DFT results

DFT (r2SCAN) predicts that MgTiRhPt (F-43m) has a D(EF) with spin-orbit interaction of 0.77 per eV per atom and a SOC-corrected cohesive energy of 5.04 eV/atom.

DFT (r2SCAN) predicts that Hf3NbAl8 (R3m) has a D(EF) with spin-orbit interaction of 0.43 per eV per atom and a SOC-corrected cohesive energy of 4.90 eV/atom.

DFT (r2SCAN) predicts that WPt12In3 (P4/mmm) has a D(EF) with spin-orbit interaction of 0.50 per eV per atom.

DFT (r2SCAN) gives Ta2V4Au3C3 (C2/c) a D(EF) with spin-orbit interaction of 0.67 per eV per atom.

r2SCAN+rVV10 gives In2SnSe (I-42d) a D(EF) with spin-orbit interaction of 0.00 per eV per atom.

r2SCAN+rVV10 predicts that rhombohedral Rb₄NaNp₃S₈ (R-3m) has a D(EF) with spin-orbit interaction of 0.33 per eV per atom.

r2SCAN+rVV10 gives monoclinic Hg₃SeS₂ (Cc) a D(EF) with spin-orbit interaction of 0.006 per eV per atom.

DFT (r2SCAN) predicts that cubic La₂₁Co₈Sn₇C₁₂ (Fm-3m) has a D(EF) with spin-orbit interaction of 0.52 per eV per atom.